Computed values

W$_4$Mo$_4$Cr (Fmmm); HSE12s; DOS within ~0.2 eV of E$_F$: 0.436 states/eV per atom